Simulation summary

rev-vdW-DF2 gives ZrTa5Al3C3 (space group Cm) (remark: doubtful: it includes the strain energy of another functional's geometry) an alloy formation enthalpy from the R3m parent compounds Zr2AlC and Ta2AlC of -12.18 meV per atom.